Calculated properties

According to rVV10, trigonal GeSSe (P3m1) has a lowest optical phonon at the zone centre (negative if imaginary) of 20.19 cm⁻¹. At the r2SCAN level, rhombohedral LaY3Ni8 (R3m) shows a width of hyperbolic range of 0.00 eV and a mean interband ε2 from 800 to 2500 nm of 54. According to MACE-MPA-0 (machine-learned potential), Sc3Ge4 (Cmcm) has a volume of 19.1 Å³ per atom. According to r2SCAN+rVV10, orthorhombic CaPdBi2 (Cmcm) has a quadrupole coupling size (Pd) of 17.3 MHz, a highest NQR line (Pd) of 5.05 MHz, a field gradient Vzz (Bi) of 35.1 ×10²¹ V/m², a field gradient's asymmetry (Bi) of 0.20, a quadrupole coupling size (Bi) of 358 MHz and a highest NQR line (Bi) of 59.5 MHz. According to r2SCAN+rVV10, triclinic C30H28CuN8O6S2 (P-1) has a bulk modulus of 12 GPa. At the HSE06 level, tetragonal GaSbO4 (I4_1md) shows a theoretical band gap of 2.84 eV. According to r2SCAN shifted to the HSE06 gap, monoclinic Sc4SeS5 (C2/m) has a refractive index at long wavelengths of 2.66, an electronic permittivity of 7.08, a refractive index at 589 nm of 2.91, a birefringence at long wavelengths of 0.181, a birefringence at 589 nm of 0.267 and an onset of direct absorption at 1 per μm of 2.58 eV. According to r2SCAN, a Lu_Hf-Lu_Hf pair in m-HfO2 (remark: the host may rearrange around Lu_Hf–Lu_Hf(0)) has a metastable transition level above valence band (0/-1) of 0.42 eV. According to r2SCAN, FePSe (P21/c) has a bulk over shear modulus of 1.17, a longitudinal sound speed of 7.06 km/s, a transverse sound speed of 4.46 km/s, a mean sound speed of 4.91 km/s, a Debye temperature of 599 K and a minimum lattice thermal conductivity of 1.5 W/(m K). At the HSE06 level, Rb2Zn3SiP4 (C222) shows a theoretical least direct gap of 1.40 eV and a theoretical band gap with spin-orbit coupling of 1.40 eV. At the r2SCAN level, the (0001) rhombohedral Gd12CuIn3O24 surface (R-3) shows a work function of 5.46 eV. According to r2SCAN, cubic Sc4Ru7Ge6 (Im-3m) has a quadrupole coupling size (Ge) of 4.60 MHz and a highest NQR line (Ge) of 0.766 MHz.